Calculated properties

| Crystal | Space group | Theory | Result |
|---|---|---|---|
| C4H5EuN2O7S | P21/c | r²SCAN+rVV10 | second-order elastic constant C11 64.2 GPa; second-order elastic constant C12 9.5 GPa; second-order elastic constant C13 20.0 GPa; second-order elastic constant C22 95.8 GPa; second-order elastic constant C23 18.2 GPa; second-order elastic constant C33 85.8 GPa |
| C₁₀H₁₁BrN₄ | P-1 | r²SCAN+rVV10 | second-order elastic constant C24 -2.8 GPa; second-order elastic constant C25 2.3 GPa; second-order elastic constant C26 -2.0 GPa; second-order elastic constant C34 -6.4 GPa; second-order elastic constant C35 1.9 GPa; second-order elastic constant C36 -1.8 GPa |